Calculations on rocksalt CaPo(100) surface with DFT (r2SCAN) yield a specific surface energy of 0.3 J m-2.